First-principles data

CsKS (space group P4/nmm)
functional: PET-OMAD-S+D3(BJ) (machine-learned potential)
remark: without LO-TO splitting
ω_max(Γ): 198 cm⁻¹

MgMnGa4Se8 (space group P-4), at 600 K
functional: r2SCAN+rVV10
cubic anharmonicity of the forces at classical thermal amplitudes as a percentage of the harmonic term: 25
four-phonon share of heat-carrying phonon scattering in per cent: 15
percentage of lattice thermal conductivity from wave-like tunnelling: 5

Ag₂OsBr₆ (space group R3̄, no. 148), Mössbauer hyperfine parameters of 189Os
functional: r2SCAN+rVV10
Os Mössbauer isomer shift with respect to the ¹⁸⁹Ir source: 1.08 mm/s

Rb₂Ag₂GeSe₄ (space group Fddd, no. 70)
functional: r2SCAN+rVV10
average QTAIM atomic volume of Rb: 28.1 Å3
average QTAIM atomic volume of Ag: 24.9 Å3
average QTAIM atomic volume of Ge: 15.6 Å3
average QTAIM atomic volume of Se: 34.1 Å3

Ba2AgAl (space group P21/m)
functional: r²SCAN
shortest Ag–Al bond length: 2.64 angstrom
shortest Ba–Ag bond length: 3.37 angstrom

LaSc₂NS₂ (space group P3̄m1, no. 164)
functional: MACE-MPA-0 (machine-learned potential)
lowest ω_opt(Γ) (< 0 if imaginary): 93.19 cm⁻¹

Al₄SiO₈ (space group C2/m, no. 12)
functional: r²SCAN
isochoric specific heat capacity (298 K): 0.757 kJ/(kg K)

OsAl2 (space group I4/mmm)
functional: vdW-DF3-opt2
E_f: -0.54 eV atom⁻¹

Ag₃P₁₁ (space group Cm, no. 8), C_P, 4b site (0.33, 0.28, 0.27)
functional: r2SCAN with HSE06 band edges
(0/-) charge transition level above the VBM: 0.04 eV
(0/-) charge transition level below the CBM: 1.40 eV

TaMnFeSi (space group F-43m)
functional: r2SCAN shifted to the HSE06 gap
zero-frequency electronic refractive index: 4.42
electronic contribution to the dielectric constant: 19.5
real refractive index (589 nm): 5.48
direct optical absorption onset E_onset at 1 μm⁻¹: 2.02 eV
calculated absorption onset relative to the band gap: 0.74 eV
direct optical absorption onset E_onset at 10 μm⁻¹: 2.29 eV

ZrFeCo₄Al₂ (space group P4/mmm, no. 123)
functional: r²SCAN
remark: the magnetic order is undecided
magnetization M: 0.75 μ_B/atom

Ra2CuAmO6 (space group I4/mmm)
functional: r2SCAN+U
per-atom electron population of the occupied O(2p) states: 4.9
DOS-weighted average of E − E_VBM over occupied O 2p states: -2.37 eV

Y6ZnTe3Se2 (space group C2/m)
functional: r2SCAN+rVV10
shortest Y–Zn bond length: 2.81 angstrom
shortest Y–Se bond length: 2.91 angstrom
shortest Y–Te bond length: 3.08 angstrom

Fe₂Cu₂Al₃ (space group Cmmm, no. 65)
functional: r²SCAN
average Fe Bader charge: -0.63 e
average Cu Bader charge: -1.01 e
average Al Bader charge: 1.10 e

TaV2AuN (space group P4/mmm)
functional: r²SCAN
magnitude of the V spin magnetic moment with spin-orbit coupling: 1.40 μ_B

C₅H₆N₂O₅ (space group P1̄, no. 2), under biaxial strain of +2.4% in the (001) plane
functional: r2SCAN+D3(BJ)
orientationally averaged effective hole mass (harmonic average): 2.190 m0
strain energy per atom: 0.894 meV atom⁻¹
direction-averaged in-plane stress σip (positive for tension): 0.680 GPa